Calculated properties

DFT-r2SCAN run on GaCu5Ge in Cmcm, #63 finished: cell volume V = 366.8 Å³, number of atoms in the cell = 28
DFT-r2SCAN run on Hg5S2Se2Te in I-4m2 finished: cell volume V = 586.4 Å³, number of formula units Z = 2, volume per atom = 29.32 Å³
MACE-MPA-0 (machine-learned potential) run on Ni6Y2B in Fm-3m, #225 finished: cell volume V (36 atoms) = 486.9 Å³
DFT-PBEsol run on TlAsP2S6 in P21, #4 finished: cell volume V = 469.1 Å³, number of atoms in the cell = 20
optB88-vdW run on Ga3Cu2 in P-3m1, #164 finished: cell volume V (5 atoms) = 80.76 Å³
r2SCAN+rVV10 run on CsTi9In2Bi5 in Amm2 finished: cell volume V = 841.2 Å³, number of formula units Z = 2
AM05 run on Zn4CuO5 in I-4m2, #119 (remark: doubtful) finished: cell volume V = 235.0 Å³, number of formula units Z = 2, volume per atom = 11.75 Å³
r2SCAN+rVV10 run on BiO4N in Aem2, #39 finished: cell volume V (Z = 4) = 313.2 Å³, volume per atom = 13.05 Å³
DFT-r2SCAN run on Ga2BaH2 in P-3m1, #164 finished: cell volume V (Z = 1) = 87.47 Å³, volume per atom = 17.49 Å³
GAM run on NaAlSi in P-6m2 finished: cell volume V = 72.85 Å³, number of formula units Z = 1
PET-OMat-S (machine-learned potential) run on ilmenite TiFeO3 in R-3 finished: cell volume V (hexagonal axes, Z = 6) = 327.7 Å³, volume per atom = 10.92 Å³
DFT-r2SCAN run on FeReY in Imma, #74 finished: cell volume V (12 atoms) = 213.7 Å³